Computed values

Ba6Ru3O14 (P3, trigonal) by HSE -> m_e* 24.00 m0
LiYI4 (C2/m) by GAM (remark: doubtful) -> m_e* 1.17 m0
SiBr4 (C2/c, monoclinic), external pressure of 8 GPa by mBEEF -> m_e* 1.21 m0
ordered RbTe0.75Se0.25 (Pm, monoclinic), biaxial ε_∥ = -1.5%, (001) plane by HSE -> m_e* 0.80 m0
PdAu2F8 (P21/c, monoclinic) by r²SCAN -> m_e* 5.10 m0
YBiO3 (P-3m1), 2 + 2 superlattice by GGA-PBEsol -> m_e* 0.56 m0
RbMoO3(IO3) (Pna21) by r²SCAN -> m_e* 3.00 m0
δ-VO(PO4) by r²SCAN -> m_e* 3.90 m0
NbOBrI2 (C2/m), -1% biaxial strain in the (010) plane by r2SCAN+D3(BJ) -> m_e* 2.24 m0
Rb2VI4Br2 (C2/m, monoclinic) by r2SCAN+U+rVV10 -> m_e* 4.50 m0
C4H8CdO6 (P21/c, monoclinic) by r2SCAN+rVV10 -> m_e* 0.91 m0
BeZnIBr3 (P1) by r2SCAN+D3(BJ) -> m_e* 0.47 m0
Cu2AlInO4 (R-3m, rhombohedral), same cell size and shape as Cu2InGaO4 by GGA-PBEsol -> m_e* 0.63 m0
MgCdAl4O8 (F-43m, cubic) by GGA-PBEsol -> m_e* 0.34 m0
Sc2O2S (P-3m1, trigonal) by r2SCAN+rVV10 -> m_e* 0.78 m0
Ca2NiPtO6 (P-3m1, trigonal) by r²SCAN -> m_e* 1.12 m0
CsGdO2 (R-3m, rhombohedral) by r²SCAN -> m_e* 0.50 m0
La3YO6 (R-3, rhombohedral) by r²SCAN -> m_e* 0.63 m0
Rb2LuGaBr6 (R-3, rhombohedral) by WC -> m_e* 0.65 m0
BeZn3S4 (P-43m, cubic) by GLLB-SC -> m_e* 0.25 m0
Rb3CaMg2F9 (P-3m1) by r²SCAN -> m_e* 0.49 m0
K5Pb2F13 (C2/m, monoclinic) by r²SCAN -> m_e* 1.20 m0
BaAs3 (P21/c, monoclinic) by r2SCAN+rVV10 -> m_e* 0.72 m0
CsRuInH6 (P312, trigonal) by r²SCAN -> m_e* 1.30 m0